Computed values

compound	symmetry	method	remark	result
AgLiI2	Pmc21	r2SCAN+rVV10	-	total spin moment 0.00 μB per formula unit
GaScCs2S4	C2	HSE06	-	total spin moment per formula unit 0.00 μB
TiMn9Li5O20	P1	r2SCAN+U	-	net magnetic moment 0.01 μB/formula unit
LaLiP2	P21/m	r2SCAN	-	magnetic moment 0.00 μB/formula unit
Al2Fe2DyB	P4/mmm	r2SCAN	4f moments left out	net magnetisation per formula unit 0.00 Bohr magnetons
Ca4HfAs4	P21/c	r2SCAN	-	magnetic moment 0.00 μB per formula unit
Mn3OF5	Cmmm	r2SCAN+U	-	magnetic moment per formula unit 0.00 μB
Ni2CoMn3P3	Amm2	PBE	another spin order may be lower	magnetic moment 7.66 μB/formula unit